DFT results

| formula | symmetry | method | result |
|---|---|---|---|
| Ni$_8$Ga$_2$Sb | No. 12 | PBEsol | cell volume V 256.4 Å³; number of formula units Z 2 |
| Ba(OH)$_2$·3H$_2$O | No. 6 | r2SCAN+rVV10 | conventional cell volume (Z = 1) 115.8 Å³ |